Cs1 Cu1 F6 Fe1 in C2/c, No. 15 by PBE+U → cell volume (36 atoms) 592.9 Å³, volume per atom 16.47 Å³
ScZr2Nb2Mn4Fe4Al2 in I-4 by DFT-r2SCAN → volume of the unit cell 919.8 Å³, number of formula units Z 4
H4 Li1 Na1 Pd1 in I-4m2, No. 119 by PET-OMAD-S (machine-learned potential) → cell volume V (14 atoms) 154.7 Å³
Ge1 Pt3 Sc4 in Pmm2, No. 25 by DFT-r2SCAN → unit cell volume (8 atoms) 150.8 Å³
Bi2 Ga4 Se1 Sn1 in I-42m, No. 121 by vdW-DF-cx → volume of the conventional unit cell 471.0 Å³, number of formula units Z 2
Na2LiBi in P63/mmc by PET-MAD-S 1.6+D3(BJ) (machine-learned potential) → cell volume V 210.8 Å³, number of atoms in the cell 8
Ag2 Nb2 S5 in Pmm2, No. 25 by r2SCAN+rVV10 → unit-cell volume 206.5 Å³, number of atoms in the cell 9
K2Ti2O5 in C2/m by SevenNet-0 (machine-learned potential) → unit cell volume (18 atoms) 291.5 Å³
B2 LaMg in Pm-3m by PET-MAD-S 1.6 (machine-learned potential) → unit-cell volume 63.15 Å³, number of formula units Z 1
Al3 As1 Bi2 Ga3 Sb3 in Cm, No. 8 by DFT (LDA) → cell volume 666.3 Å³, number of formula units Z 2
Ga1 K1 Se2 in C2/c, No. 15 by PET-OMat-S (machine-learned potential) → cell volume V 507.5 Å³, number of formula units Z 4
CsSrSb in P4/nmm by r2SCAN+D4 → unit cell volume (Z = 2) 287.3 Å³, volume per atom 47.89 Å³
F6 Ti1 Zn1 in C2/m, No. 12 by DFT-PBEsol → conventional cell volume 225.0 Å³, number of formula units Z 2, volume per atom 14.06 Å³
Cu6Hg3Sb4S12 in R3 by DFT-r2SCAN → conventional cell volume (hexagonal axes) 1632 Å³, number of formula units Z 3
Mg3 Pd20 Si6 in Fm-3m, No. 225 by DFT-r2SCAN → volume of the conventional unit cell 1754 Å³, number of atoms in the cell 116
B1 Ca1 P1 Pt2 in I4mm, No. 107 by DFT (LDA) → volume of the conventional unit cell 143.0 Å³, number of formula units Z 2